Compound & Method & Calculated E$_g$^dir [eV] \\
\hline
rosiaite-type CaSb$_2$O$_6$ & r²SCAN & 3.950 \\